{"formula": "monoclinic Na2Ga2GeO6", "sg": "C2/m, No. 12", "case": "point defect V_Ge", "xc": "r2SCAN with HSE06 band edges", "remark": "further charges may be stable", "zero-phonon line for electron capture in charge state +1 [eV]": 3.74, "mean phonon energy ħω for electron capture at q = +1 [meV]": 77, "luminescence peak if a centre of charge +1 captures an electron radiatively [eV]": 2.65}
{"formula": "Sr6YMn0.75Sc0.25(BO3)6", "sg": "P-1", "case": "random alloy", "xc": "r2SCAN+U", "average sphere-integrated spin moment magnitude per Mn atom [μB]": 3.40}
{"formula": "helvine (Be3Mn4Si3O12S)", "xc": "RPBE", "ΔEf [eV/atom]": -2.16}
{"formula": "trigonal ordered Cs1.5Rb0.5WS4", "sg": "P-3m1, No. 164", "xc": "r2SCAN+rVV10", "energy above the convex hull [meV atom⁻¹]": 64, "cohesive energy Ec [eV/atom]": 4.33, "ρ [g/cm^3]": 3.83, "heat of formation with spin-orbit effects included [eV/atom]": -1.135}
{"formula": "orthorhombic BiAsO4", "sg": "Cmcm, No. 63", "xc": "r2SCAN shifted to the HSE06 gap with spin–orbit coupling", "zero-frequency electronic refractive index": 2.06, "ion-clamped dielectric constant": 4.24, "n at 589 nm": 2.13, "long-wavelength birefringence": 0.059, "refractive-index anisotropy at 589 nm": 0.070, "Abbe number Vd": 21, "measured": "BiAsO4 (tetrarooseveltite, scheelite type, I41/a): refractive index 2.2 (at 589 nm, mean index)"}
{"formula": "monoclinic CeTiF7", "sg": "P21, No. 4", "xc": "r2SCAN+U", "saturation magnetization [T]": 0.083}
{"formula": "monoclinic K2ZnSbH", "sg": "P21/m, No. 11", "xc": "HSE06", "calculated min. direct gap [eV]": 2.41, "calculated energy gap including spin-orbit interaction [eV]": 2.31, "calculated SOC-corrected minimum direct gap [eV]": 2.36}
{"formula": "zinc blende InP", "case": "Mg_In–C_P", "xc": "HSE06", "remark": "the host may rearrange around C_P–Mg_In(+2)", "net magnetic moment of the defect with charge +2 [μB]": 0}
{"formula": "tetragonal Ba2BiO4", "sg": "I4/mmm, No. 139", "xc": "r2SCAN", "λ_dip (reflectance) [nm]": 690, "minimum reflectance of the dip [%]": 6}
{"formula": "orthorhombic TaMoRh8", "sg": "Cmmm, No. 65", "case": "+2% biaxial strain in the (001) plane", "xc": "LDA", "density of states within about 0.2 eV of the Fermi energy [states/eV per atom]": 1.176}
{"formula": "trigonal BaZnO2", "sg": "P3121, No. 152", "case": "point defect Li_Zn, in the growth that favours it most", "xc": "r2SCAN with HSE06 band edges", "energy of formation for net charge +1 with the electron chemical potential at the VBM [eV]": 1.09, "energy of formation for net charge 0 with the electron chemical potential at the VBM [eV]": 1.09, "energy of formation for net charge -1 with the electron chemical potential at the VBM [eV]": 1.91}
{"formula": "tetragonal CaTa2Ir2", "sg": "I4/mmm, No. 139", "xc": "r2SCAN", "ε′(633 nm)": 4.0, "imaginary part of the dielectric constant at a wavelength of 633 nm": 13}
{"formula": "monoclinic Sr2(CN2)Cl2", "sg": "C2/m, No. 12", "xc": "r2SCAN", "ΔEf [eV/atom]": -1.82}
{"formula": "tetragonal Ti2WAl", "sg": "P4/mmm, No. 123", "case": "neutral point defect Al_W, 32-atom cell", "xc": "MS-PBEl", "density of states within about 0.4 eV of the Fermi energy [states/eV per atom]": 0.617}
{"formula": "V3O5F", "sg": "Amm2", "xc": "r2SCAN+U shifted to the HSE06 gap", "calculated excess of the optical onset over the energy gap [eV]": 0.09, "direct absorption edge (α = 10 μm⁻¹) [eV]": 1.97, "direct optical absorption coefficient α at λ = 589 nm [per μm]": 12, "photovoltaic efficiency limit of a 0.5 μm film from direct optical transitions [%]": 25.5}
{"formula": "amorphous GeO2", "case": "Cu on Ge's site", "xc": "HSE06", "remark": "this method failed its lab check; a learned potential made the glass", "standard deviation of the thermodynamic transition level ε(0/-1) with respect to the VBM, over sites [eV]": 0.35, "standard deviation of the thermodynamic transition level ε(-1/-2) with respect to the VBM, over sites [eV]": 0.72, "standard deviation of the thermodynamic transition level ε(0/-2) with respect to the VBM, over sites [eV]": 0.29}
{"formula": "orthorhombic Nb2Ni3Rh3", "sg": "Pmmm, No. 47", "xc": "r2SCAN", "plasma energy [eV]": 3.40, "root-mean-square Fermi velocity [×10⁵ m/s]": 3.54, "electrical resistivity times electron MFP [×10⁻¹⁶ Ω m²]": 18.6, "ħω_p,min [eV]": 2.98, "plasma frequency along the direction where it is highest [eV]": 3.77, "electrical resistivity times electron mean free path (ρ·λ) for transport along the best axis [×10⁻¹⁶ Ω m²]": 13.9}
{"formula": "orthorhombic-I ZrO2", "sg": "Pbca", "case": "O vacancy, site 8c at 0.13 0.71 0.37, in the growth that favours it most", "xc": "r2SCAN with HSE06 band edges", "remark": "further charges may be stable", "energy of formation for net charge +2 with the electron chemical potential at the VBM [eV]": -6.60, "energy of formation for net charge +1 with the electron chemical potential at the VBM [eV]": -2.95, "energy of formation for net charge 0 with the electron chemical potential at the VBM [eV]": 1.19}
{"formula": "tetragonal Cu2FeGeTe4", "sg": "I-42m, No. 121", "xc": "r2SCAN+rVV10", "electron effective mass in the ab plane [m_e]": 0.65, "me* along c [m_e]": 7.0}
{"formula": "CsLa3CCl6", "sg": "C2/m", "xc": "HSE06", "calculated min. direct gap [eV]": 0.86, "calculated energy gap including spin-orbit interaction [eV]": 0.69}
{"formula": "LaAgOTe", "sg": "P4/nmm", "case": "Ag vacancy", "xc": "r2SCAN with HSE06 band edges", "transition level ε(−1/0) measured from the VBM [eV]": 0.03, "transition level ε(−1/0) measured down from the CBM [eV]": 2.37}
{"formula": "hexagonal BaSnAsO", "sg": "P63mc, No. 186", "xc": "r2SCAN+rVV10", "remark": "elastically unstable", "elastic stiffness C11 [GPa]": 51.9, "elastic stiffness C12 [GPa]": 89.3, "elastic stiffness C13 [GPa]": 23.4, "elastic stiffness C33 [GPa]": 67.0, "elastic stiffness C44 [GPa]": 25.1}
{"formula": "hexagonal Ca3PdGa3Sn2", "sg": "P-62m, No. 189", "xc": "r2SCAN", "ΔEf [eV/atom]": -0.63}
{"formula": "triclinic C10H12O4N2", "sg": "P-1, No. 2", "xc": "r2SCAN+rVV10", "electron density-of-states effective mass [m_e]": 8.6, "CB effective density of states at 300 K [cm^-3]": 6.4e+20, "energy distance from the lowest conduction band to the next [eV]": 0.10, "hole eff. mass [m_e]": 2.3, "mdh* [m_e]": 2.4, "effective valence band density of states (300 K) [cm^-3]": 9.5e+19}